{"compound": "monoclinic NiPdSi₂", "space_group": "P2₁/m", "system": "element: Ni", "method": "r2SCAN, initial state alone", "site-averaged Ni 2p3/2 BE (initial-state approximation) [eV]": 853.49, "site-to-site spread (max − min) of Ni 2p3/2 binding energies in the initial-state approximation [eV]": 0.00}